Simulation summary

r2SCAN with HSE06 band edges predicts that the H$_{i}$ defect in Ag2 Ga1 In1 O4 (P$\bar{3}$m1, No. 164) has a (+/0) charge transition level above the VBM of 1.70 eV and a (+/0) charge transition level below the CBM of 0.05 eV.